DFT results

## C6H18Cl4P2W (P21/c, No. 14)
r2SCAN+rVV10 results
minimum carbon–hydrogen bond distance d_min: 1.09 Å
minimum carbon–phosphorus bond distance d_min: 1.81 Å
minimum tungsten–chlorine bond distance d_min: 2.35 Å

## BaCu6Si2 (P4/mmm, No. 123)
r²SCAN results
minimum copper–silicon bond distance d_min: 2.33 Å
smallest copper–copper separation d_min: 2.50 Å
minimum barium–silicon bond distance d_min: 3.48 Å